{"formula": "wolframite-type InVO4", "sg": "P2/c", "case": "Co on In's site", "xc": "r2SCAN with HSE06 band edges", "remark": "further charges may be stable", "number of unpaired electrons in the +3 charge state": 3, "number of unpaired electrons in the +1 charge state": 5, "number of unpaired electrons in the 0 charge state": 4, "number of unpaired electrons in the -1 charge state": 3}
{"formula": "AlN", "sg": "Fm-3m", "case": "N vacancy", "xc": "r2SCAN with HSE06 band edges", "number of unpaired electrons in the +3 charge state": 0.00, "number of unpaired electrons in the +2 charge state": 1, "number of unpaired electrons in the +1 charge state": 0.00, "number of unpaired electrons in the 0 charge state": 1, "number of unpaired electrons in the -2 charge state": 1, "number of unpaired electrons in the -3 charge state": 0.00}
{"formula": "WO₃", "sg": "P2₁/c", "case": "antimony replacing tungsten (SbW)", "xc": "r2SCAN with HSE06 band edges", "number of unpaired electrons in the +2 charge state": 1, "number of unpaired electrons in the +1 charge state": 0.00, "number of unpaired electrons in the 0 charge state": 1, "number of unpaired electrons in the -1 charge state": 0.00}
{"formula": "tetragonal Sr₂MgMoO₆", "case": "magnesium antisite on the molybdenum site (MgMo)", "xc": "r2SCAN with HSE06 band edges", "number of unpaired electrons in the +1 charge state": 3, "number of unpaired electrons in the -2 charge state": 2, "number of unpaired electrons in the -3 charge state": 1, "number of unpaired electrons in the -4 charge state": 0.00}
{"formula": "chalcopyrite MgGeP₂", "case": "phosphorus antisite on the germanium site (PGe)", "xc": "r2SCAN with HSE06 band edges", "number of unpaired electrons in the +1 charge state": 0.00, "number of unpaired electrons in the 0 charge state": 1, "number of unpaired electrons in the -1 charge state": 0.00}
{"formula": "AgCuHgSiS₄", "sg": "I4̄", "case": "nitrogen replacing sulfur (NS)", "xc": "r2SCAN with HSE06 band edges", "remark": "further charges may be stable", "number of unpaired electrons in the 0 charge state": 1, "number of unpaired electrons in the -1 charge state": 0.00}
{"formula": "Mg₃HgSe₄", "sg": "P4̄3m", "case": "lithium replacing magnesium (LiMg)", "xc": "r2SCAN+rVV10 with HSE06 band edges", "number of unpaired electrons in the +1 charge state": 0.00, "number of unpaired electrons in the 0 charge state": 1, "number of unpaired electrons in the -1 charge state": 0.00}
{"formula": "α-BeI₂", "case": "beryllium-site vacancy (VBe)", "xc": "r2SCAN+rVV10 with HSE06 band edges", "number of unpaired electrons in the +1 charge state": 1, "number of unpaired electrons in the -1 charge state": 1, "number of unpaired electrons in the -2 charge state": 0.00}
{"formula": "Cd₄Te₃S", "sg": "Pmm2", "case": "vanadium replacing cadmium, Wyck. 1b, frac. coords. 0 0.5 0.06", "xc": "r2SCAN+rVV10 with HSE06 band edges", "number of unpaired electrons in the +1 charge state": 2, "number of unpaired electrons in the 0 charge state": 3}
{"formula": "CdInAsS", "sg": "R3m", "case": "nickel replacing indium (NiIn)", "xc": "r2SCAN+rVV10 with HSE06 band edges", "number of unpaired electrons in the -1 charge state": 2}
{"formula": "Ba₃Ca₂Si₂N₆", "sg": "C2/c", "case": "lithium replacing calcium (LiCa)", "xc": "r2SCAN with HSE06 band edges", "remark": "further charges may be stable", "number of unpaired electrons in the 0 charge state": 1, "number of unpaired electrons in the -1 charge state": 0.00}
{"formula": "ZnBeTe₂", "sg": "Pmn2₁", "case": "tellurium antisite on the zinc site (TeZn)", "xc": "r2SCAN+rVV10 with HSE06 band edges", "number of unpaired electrons in the +2 charge state": 0.00, "number of unpaired electrons in the +1 charge state": 1, "number of unpaired electrons in the 0 charge state": 0.00, "number of unpaired electrons in the -1 charge state": 1, "number of unpaired electrons in the -2 charge state": 0.00}
{"formula": "Tb₂Ti₂O₅S₂", "sg": "I4/mmm", "case": "fluorine replacing oxygen (FO), Wyckoff position 8g (0, 0.5, 0.1)", "xc": "r2SCAN with HSE06 band edges", "remark": "further charges may be stable", "number of unpaired electrons in the +1 charge state": 0.00, "number of unpaired electrons in the 0 charge state": 1}
{"formula": "Ba₂TiS₄", "sg": "P2₁/m", "case": "interstitial barium (Baᵢ)", "xc": "r2SCAN+rVV10 with HSE06 band edges", "remark": "further charges may be stable", "number of unpaired electrons in the +2 charge state": 0.00, "number of unpaired electrons in the +1 charge state": 1}
{"formula": "WZ AlAs", "case": "germanium replacing arsenic (GeAs)", "xc": "r2SCAN with HSE06 band edges", "number of unpaired electrons in the 0 charge state": 1, "number of unpaired electrons in the -1 charge state": 0.00}
{"formula": "C7H7LiO4", "sg": "P21/c", "case": "H vacancy, site 4e at 0.29 0.58 0.42", "xc": "r2SCAN+rVV10 with HSE06 band edges", "number of unpaired electrons in the 0 charge state": 1, "number of unpaired electrons in the -1 charge state": 0.00}
{"formula": "AgMgInF₆", "sg": "P4₂nm", "case": "aluminum replacing magnesium (AlMg)", "xc": "r2SCAN with HSE06 band edges", "remark": "further charges may be stable", "number of unpaired electrons in the +1 charge state": 0.00, "number of unpaired electrons in the 0 charge state": 1}
{"formula": "Sr₂CaWO₆", "sg": "P2₁/c", "case": "niobium replacing tungsten (NbW)", "xc": "r2SCAN with HSE06 band edges", "number of unpaired electrons in the +1 charge state": 0.00, "number of unpaired electrons in the 0 charge state": 1, "number of unpaired electrons in the -1 charge state": 0.00}
{"formula": "MgZnSe₂", "sg": "Pmn2₁", "case": "interstitial selenium (Seᵢ)", "xc": "r2SCAN+rVV10 with HSE06 band edges", "number of unpaired electrons in the +1 charge state": 1, "number of unpaired electrons in the 0 charge state": 0.00, "number of unpaired electrons in the -2 charge state": 0.00}
{"formula": "SrY₂Si₃O₁₀", "sg": "P1̄", "case": "lithium replacing strontium (LiSr)", "xc": "r2SCAN with HSE06 band edges", "remark": "further charges may be stable", "number of unpaired electrons in the 0 charge state": 1, "number of unpaired electrons in the -1 charge state": 0.00}
{"formula": "NaCl-type SrS", "case": "strontium-site vacancy (VSr)", "xc": "r2SCAN+rVV10 with HSE06 band edges", "number of unpaired electrons in the +2 charge state": 0.00, "number of unpaired electrons in the -1 charge state": 1, "number of unpaired electrons in the -2 charge state": 0.00}
{"formula": "HfO2", "sg": "Pca21", "case": "Mn on Hf's site", "xc": "r2SCAN with HSE06 band edges", "remark": "further charges may be stable", "number of unpaired electrons in the +1 charge state": 2, "number of unpaired electrons in the 0 charge state": 3, "number of unpaired electrons in the -1 charge state": 4, "number of unpaired electrons in the -2 charge state": 5}
{"formula": "BaLa₂O₄", "sg": "Fd3̄m", "case": "chlorine replacing oxygen (ClO)", "xc": "r2SCAN with HSE06 band edges", "remark": "further charges may be stable", "number of unpaired electrons in the +1 charge state": 0.00, "number of unpaired electrons in the 0 charge state": 1}
{"formula": "MgMoN2", "sg": "P63/mmc", "case": "interstitial H", "xc": "r2SCAN with HSE06 band edges", "remark": "further charges may be stable", "number of unpaired electrons in the +1 charge state": 0.00, "number of unpaired electrons in the 0 charge state": 1}